{"formula": "Ga2Ge2O7", "sg": "C2/m, No. 12", "case": "Al substitutional on Ge (Al_Ge), on 1 of 6 sublattice sites", "xc": "DFT-LDA", "net magnetic moment of the simulation cell (spin only) [μ_B]": 1, "maximum site-projected spin moment [μ_B]": 0.314}
{"formula": "silver tantalum chloride (AgTaCl6)", "sg": "R-3, No. 148", "case": "neutral Cl self-interstitial (Cl_i), 32 atoms per supercell", "xc": "DFT (r2SCAN)", "net magnetic moment of the simulation cell (spin only) [μ_B]": 1, "maximum site-projected spin moment [μ_B]": 0.163}